## GaAu$_{5}$Ag (0 0 1) surface [P4/mmm, no. 123]
r2SCAN results
energy of adsorption of CO (r²SCAN meta-GGA): -0.02 eV